SrBr2 (P42/mnm), type: fluorite
functional: the RPA on a second structure type (on r²SCAN's orbitals)
RPA energy difference E(fluorite) − E(this structure): -35 meV per atom
abs(E − E_fluorite) in the RPA: 35 meV per atom